| Compound | Symmetry | measured | Functional | Remark | Result |
|---|---|---|---|---|---|
| KYTi2O6 | C2/c | - | r²SCAN | - | energy above the ground-state hull 20 meV per atom; crystal binding energy relative to isolated atoms 6.44 eV per atom; crystal density 3.49 g/cm^3 |
| trigonal K3ScNp2O9 | No. 164 | - | r²SCAN | - | energy above the ground-state hull 12 meV per atom; crystal binding energy relative to isolated atoms 5.69 eV per atom; crystal density 5.95 g/cm^3; E_form (SOC) -2.999 eV per atom |
| orthorhombic NaSc3Br8 | No. 36 | - | r2SCAN+rVV10 | - | energy above the ground-state hull 11 meV per atom; crystal binding energy relative to isolated atoms 3.97 eV per atom; crystal density 3.93 g/cm^3 |
| monoclinic Ba3As2S7 | No. 15 | - | r2SCAN+rVV10 | - | energy above the ground-state hull 7 meV per atom; crystal binding energy relative to isolated atoms 4.27 eV per atom; crystal density 3.83 g/cm^3 |
| Li5AgSe3 | C2/c | - | r²SCAN | - | energy above the ground-state hull 9 meV per atom; crystal binding energy relative to isolated atoms 3.24 eV per atom; crystal density 3.76 g/cm^3 |
| monoclinic Y3Si2O6Cl5 | No. 12 | - | r²SCAN | - | energy above the ground-state hull 2 meV per atom; crystal binding energy relative to isolated atoms 5.91 eV per atom; crystal density 3.19 g/cm^3 |
| BiAl2S4 | P4/nnc | - | r²SCAN | - | energy above the ground-state hull 0.0 meV per atom; crystal binding energy relative to isolated atoms 4.07 eV per atom; crystal density 3.75 g/cm^3; E_form (SOC) -1.003 eV per atom |
| AgMgIrCl6 | P-31c | - | r²SCAN | - | energy above the ground-state hull 15 meV per atom; crystal binding energy relative to isolated atoms 3.34 eV per atom; crystal density 4.44 g/cm^3; E_form (SOC) -1.177 eV per atom |
| C2H10F4MoN2O2 | P-1 | - | r2SCAN+U+rVV10 | - | energy above the ground-state hull 95 meV per atom; crystal density 2.41 g/cm^3 |
| trigonal Cs2Na12S7 | No. 147 | - | r²SCAN | - | energy above the ground-state hull 27 meV per atom; crystal binding energy relative to isolated atoms 2.92 eV per atom; crystal density 2.53 g/cm^3 |
| BiAlTe3 | P21/m | - | r2SCAN+rVV10 | - | energy above the ground-state hull 99 meV per atom; crystal binding energy relative to isolated atoms 3.06 eV per atom; crystal density 5.61 g/cm^3; E_form (SOC) -0.253 eV per atom |
| rhombohedral Rb8H3Cl4F | No. 166 | - | r2SCAN+rVV10 | - | energy above the ground-state hull 21 meV per atom; crystal binding energy relative to isolated atoms 2.83 eV per atom; crystal density 2.94 g/cm^3 |
| orthorhombic LuYS3 | No. 63 | - | r²SCAN | - | energy above the ground-state hull 12 meV per atom; crystal binding energy relative to isolated atoms 5.82 eV per atom; crystal density 5.44 g/cm^3 |
| C28H22N8O6 | P-1 | - | r2SCAN+rVV10 | - | energy above the ground-state hull 260 meV per atom; crystal binding energy relative to isolated atoms 5.19 eV per atom; crystal density 1.57 g/cm^3 |
| monoclinic Cs4PuF7 | No. 12 | - | r²SCAN | - | energy above the ground-state hull 73 meV per atom; crystal binding energy relative to isolated atoms 4.27 eV per atom; crystal density 4.70 g/cm^3; E_form (SOC) -3.244 eV per atom |
| TlCuHfSe3 | Cmcm | - | r²SCAN | - | energy above the ground-state hull 0.0 meV per atom; crystal binding energy relative to isolated atoms 4.32 eV per atom; crystal density 7.91 g/cm^3; E_form (SOC) -0.971 eV per atom |
| Li2EuSiS4 | I-42m | - | r²SCAN | - | energy above the ground-state hull 0.0 meV per atom; crystal binding energy relative to isolated atoms 4.28 eV per atom; crystal density 3.34 g/cm^3 |
| orthorhombic Sr2OBr2 | No. 72 | - | r2SCAN+rVV10 | - | energy above the ground-state hull 17 meV per atom; crystal binding energy relative to isolated atoms 4.64 eV per atom; crystal density 4.34 g/cm^3 |
| tetragonal K2ZnGeTe4 | No. 121 | - | r2SCAN+rVV10 | - | energy above the ground-state hull 0.0 meV per atom; crystal binding energy relative to isolated atoms 2.92 eV per atom; crystal density 4.81 g/cm^3; E_form (SOC) -0.712 eV per atom |
| AgSn4(PO4)6 | P-1 | - | r²SCAN | - | energy above the ground-state hull 16 meV per atom; crystal binding energy relative to isolated atoms 5.07 eV per atom; crystal density 4.14 g/cm^3; E_form (SOC) -2.086 eV per atom |
| cubic Fr2NpBr6 | No. 225 | - | r2SCAN+rVV10 | - | energy above the ground-state hull 0.0 meV per atom; crystal density 5.69 g/cm^3; E_form (SOC) -1.914 eV per atom |
| monoclinic Tl4CeS4 | No. 12 | - | r2SCAN+rVV10 | - | energy above the ground-state hull 0.0 meV per atom; crystal binding energy relative to isolated atoms 3.90 eV per atom; crystal density 7.21 g/cm^3; E_form (SOC) -0.953 eV per atom |
| cubic Ag3CuSe2 | No. 214 | Ag1.5Cu0.5Se (alloy, fcc, Fm-3m): density 7.9 g/cm³ (573 K, X-ray diffraction) | r²SCAN | - | energy above the ground-state hull 5 meV per atom; crystal binding energy relative to isolated atoms 3.06 eV per atom; crystal density 7.37 g/cm^3 |
| monoclinic BaSi2TeO8 | No. 12 | - | r²SCAN | - | energy above the ground-state hull 68 meV per atom; crystal binding energy relative to isolated atoms 5.45 eV per atom; crystal density 4.40 g/cm^3; E_form (SOC) -2.410 eV per atom |
| Pr2ZnMnO6 | C2/m | - | r2SCAN+U | 4f levels left out | energy above the ground-state hull 0.0 meV per atom; crystal density 7.10 g/cm^3; total moment (4f moments not included) 0.00 μB per formula unit |
| tetragonal SrCr2PaO8 | No. 119 | - | r2SCAN+U | - | energy above the ground-state hull 154 meV per atom; crystal density 5.49 g/cm^3; E_form (SOC) -2.745 eV per atom |
| tetragonal Cs2KLuF6 | No. 87 | - | r²SCAN | - | energy above the ground-state hull 0.0 meV per atom; crystal binding energy relative to isolated atoms 4.77 eV per atom; crystal density 4.80 g/cm^3 |
| NaMgBr2Cl | Cmcm | - | r²SCAN | - | energy above the ground-state hull 36 meV per atom; crystal binding energy relative to isolated atoms 3.20 eV per atom; crystal density 3.33 g/cm^3 |
| triclinic Se2O3F2 | No. 2 | - | r2SCAN+rVV10 | - | energy above the ground-state hull 20 meV per atom; crystal binding energy relative to isolated atoms 3.39 eV per atom; crystal density 4.02 g/cm^3 |
| monoclinic RuOF2 | No. 14 | - | r²SCAN | - | energy above the ground-state hull 55 meV per atom; crystal binding energy relative to isolated atoms 4.33 eV per atom; crystal density 5.00 g/cm^3 |
| NaSrRhH6 | F-43m | - | r²SCAN | - | energy above the ground-state hull 0.0 meV per atom; crystal binding energy relative to isolated atoms 3.06 eV per atom; crystal density 3.55 g/cm^3 |
| orthorhombic RbCeCl4 | No. 62 | - | r2SCAN+U | - | energy above the ground-state hull 15 meV per atom; crystal density 3.68 g/cm^3 |